DFT results

formula, space group, method, mean atomic volume [A^3/atom]
Pd5CoGeSi2, Amm2, PBE, 14.3
NbMoCSi, P3m1, MACE-MPA-0 (machine-learned potential), 13.0